Calculated properties

When the (010) La4Te3Zn surface [Cmmm] is calculated with BEEF-vdW, on RPBE's structures, the ΔE_ads of H* (DFT, BEEF-vdW) is -0.65 eV, the ΔE_ads of S* (DFT, BEEF-vdW) is -3.03 eV and the E_ads(H) − E_ads(S) (BEEF-vdW) is 2.38 eV.